{"formula": "sulfur(VI) oxide", "sg": "No. 14", "xc": "r2SCAN+rVV10", "total magnetic moment [μB per formula unit]": 0.00}
{"formula": "AgMg₂GaTe₄", "sg": "No. 121", "xc": "r2SCAN+rVV10", "net magnetic moment [μB per formula unit]": 0.00}
{"formula": "NaHfON", "sg": "No. 10", "xc": "r2SCAN+rVV10", "magnetic moment [μB per formula unit]": 0.00}
{"formula": "Rb2ZrS4", "sg": "Pbca", "xc": "r2SCAN+rVV10", "total magnetic moment per formula unit [μB]": 0.00}
{"formula": "In₂(CN₂)₃", "sg": "No. 149", "xc": "r2SCAN", "magnetic moment [μB per formula unit]": 0.00}
{"formula": "SiO2", "sg": "P42/n", "xc": "r2SCAN", "net magnetic moment [μB per formula unit]": 0.00}
{"formula": "RbRuO₃", "sg": "No. 14", "xc": "r2SCAN", "remark": "not the ground state; doubtful", "net magnetic moment [μB per formula unit]": 1.00}
{"formula": "Sr2IrBiO6", "sg": "P-1", "xc": "LDA", "remark": "not the ground state", "total magnetic moment [μB per formula unit]": 0.81}
{"formula": "Ba₃LaIn₄", "sg": "No. 123", "xc": "r2SCAN", "total magnetic moment [μB per formula unit]": 0.00}
{"formula": "WMoC", "sg": "P31m", "xc": "r2SCAN", "magnetic moment [μB per formula unit]": 0.00}
{"formula": "SrBCF", "sg": "Cmce", "xc": "r2SCAN", "M_tot per f.u. [μB]": 0.00}
{"formula": "Ra₂MgF₆", "sg": "No. 139", "xc": "r2SCAN", "total magnetic moment [μB per formula unit]": 0.00}
{"formula": "zinc carbodiimide", "sg": "No. 122", "xc": "HSE06", "magnetic moment [μB per formula unit]": 0.00}
{"formula": "VCr₃SeS₅", "sg": "No. 1", "xc": "r2SCAN", "remark": "not the ground state", "M_tot per f.u. [μB]": 11.0}
{"formula": "La₂MnCo₆", "sg": "No. 141", "xc": "PBE", "total spin moment [μB/formula unit]": 10.73}
{"formula": "TiMoNi₄Ag₂", "sg": "No. 115", "xc": "r2SCAN", "remark": "another spin order may be lower", "magnetic moment [μB/formula unit]": 4.17}